Au2AgSn in I-4m2 | DFT-PBEsol | min. optical phonon freq. at Γ (imag. as negative): 68.68 cm^-1 | phonon contribution to the basal-plane electrical resistivity at room temperature: 10.11 micro-ohm cm | 300 K lattice-scattering resistivity along c: 19.18 micro-ohm cm | electron-phonon mass enhancement parameter λ: 0.385 | electron mean free path λ (300 K): 11.44 nm
MgAg3Sn in Cmcm | DFT-r2SCAN | optical absorption per unit volume of a small spherical particle in water between 400 and 700 nm: 15 μm²/μm³ | optical absorption per unit volume of a small spherical particle in water between 700 and 1350 nm: 3.9 μm²/μm³
Co4Pd4PtNi4 in I4/m | PBEsol+DMFT | maximum long-time d-shell magnetic moment in the paramagnetic phase: 1.637 Bohr magnetons | largest unscreened (instantaneous) d-shell local moment: 1.892 Bohr magnetons
IrF3 in R-3c, conduction electrons | r2SCAN with spin–orbit coupling (remark: The undoped crystal's own electrons and holes change the coefficient by 10 μV/K or more up to 10¹⁸ per cm³ at 900 K, and the second set's often at heavier doping and lower temperature too. Those values hang on the gap, and on giving electrons and holes the same relaxation time. r2SCAN usually makes a gap too narrow. HSE06 gives these bands a gap of 3.11 eV) | maximum S²σ/τ at room temperature: 36 ×10¹⁰ W/(m K² s) | maximum S²σ/τ at 600 K: 56 ×10¹⁰ W/(m K² s) | maximum S²σ/τ at 900 K: 66 ×10¹⁰ W/(m K² s)
VSnSSe3 in Cm, on the lattice of ZrSnSSe3 | r2SCAN+D3(BJ) (remark: doubtful: the cells may differ in a second way, such as a distortion that only some of them made, so their differences needn't come from the stated change) | min. optical phonon freq. at Γ (imag. as negative): -52.30 cm^-1
K3Ca2PuO6 in C2/m | DFT-r2SCAN | energy above hull (E_hull): 0.0 meV/atom | energy of cohesion: 4.92 eV atom⁻¹ | crystallographic density D_x: 4.66 g/cc | formation energy with SOC: -2.695 eV atom⁻¹
junction between Ge and GeSn (Sn fraction 0.125) grown on Ge(001) | HSE06 with spin–orbit coupling | calculated band gap of Ge: 0.716 eV
CsPO2F2 in Pnma | DFT-HSE06 | calculated E_g: 7.25 eV
CaFeMnP2 in I-4m2 | MACE-MPA-0 (machine-learned potential) (remark: doubtful: it relaxed to a cell whose proportions differ from the given one's by over 8%) | min. optical phonon freq. at Γ (imag. as negative): 168.2 cm^-1
Hf2TeSe3 in P-3m1 | r2SCAN+rVV10 | Hf–Se nearest-neighbor distance: 2.67 Å | Hf–Te nearest-neighbor distance: 2.87 Å
BaPH in R3m | HSE06+D3 | calculated minimum vertical gap between the valence and conduction bands: 1.87 eV | crystallographic density D_x: 4.01 g/cc | E_compound − E_competing phases: -49 meV/atom
Cd4SSe2Te in Amm2 | DFT-PBEsol | VRH shear modulus G: 15.55 GPa | Young's modulus E in the Hill approximation: 42.36 GPa | ν (Hill average): 0.362 | aggregate compressional wave velocity V_P: 3.586 km s⁻¹ | transverse sound velocity v_t of the polycrystalline aggregate: 1.668 km s⁻¹ | elastic-constant Debye temperature T_D: 183.1 K
largely disordered Sc3Ru/Al2O3 | DFT-r2SCAN (remark: a learned potential made the glass) | work function Φ of the detached electrode: 3.034 eV | work of separation W_sep without relaxation: 4.358 J/m²
cristobalite-like GeSe2 in I-42d, point defect N_Se | r2SCAN+rVV10 with HSE06 band edges (remark: further charges may be stable) | ZPL of the conduction-band-to-defect transition (initial charge state 0): 1.82 eV | reorganisation energy λ for electron capture by a centre of charge 0: 0.38 eV | average phonon energy for electron capture in charge state 0: 34 meV | lower limit on the Huang–Rhys factor for electron capture by a center of charge 0: 11.2 | classical electron capture barrier for charge state 0: 1.36 eV | PL band maximum ħω_max for radiative capture of a CBM electron in charge state 0: 1.44 eV
InAsF6 in R-3, conduction electrons | r2SCAN with spin–orbit coupling | S at carrier concentration 1e+18 cm⁻³ and T = 600 K: -660 uV/K | S at carrier concentration 1e+19 cm⁻³ and T = 600 K: -462 uV/K | S at carrier concentration 1e+20 cm⁻³ and T = 600 K: -268 uV/K | S at carrier concentration 1e+21 cm⁻³ and T = 600 K: -104 uV/K
CaMgRhIn3 in Pmma, In 3d level, reference: indium, in space group 139 | DFT-r2SCAN | binding energy relative to the Fermi level: 443.47 eV | XPS binding energy shift: -0.43 eV | initial-state component of the XPS chemical shift: -0.40 eV | final-state part of the XPS binding energy shift: -0.03 eV